DFT results

r²SCAN+U run on barium nickel iron oxide (BaNi3FeO8) [C2/m, #12] finished: volume of the unit cell = 360.4 Å³, number of formula units Z = 2
r2SCAN run on YZr2Ir2In3 [Amm2] finished: volume of the unit cell (Z = 2) = 336.3 Å³
PBE run on CeS [Fm-3m] finished: volume of the unit cell = 184.0 Å³, number of atoms in the cell = 8
PET-OMat-S (machine-learned potential) run on hafnium tungsten oxide (HfWO5) [Pm, #6] finished: volume of the unit cell (7 atoms) = 99.91 Å³, volume per atom = 14.27 Å³
MACE-MPA-0 (machine-learned potential) run on barium copper bismuth sulfide (BaCuBiS3) [P2_1/m, #11] finished: volume of the unit cell (Z = 2) = 312.5 Å³
r2SCAN run on Li-Y-Ag compound LiY2Ag [P4/mmm, #123] finished: volume of the unit cell = 99.32 Å³, number of formula units Z = 1
PBEsol run on Fr2AsOCl3F2 [Cm, #8] finished: volume of the unit cell (Z = 2) = 485.9 Å³, volume per atom = 26.99 Å³
r2SCAN run on cesium copper oxide (CsCu6O8) [C2/m, #12] finished: volume of the unit cell (30 atoms) = 580.5 Å³